Computed values

Fe4PdCo2 (No. 107) by DFT (PBEsol) (remark: another spin order may be lower) -> magnetic moment 14.12 μB per formula unit
CdPb3K8Cl16 (No. 12) by r2SCAN+rVV10 -> magnetic moment 0.00 μB/formula unit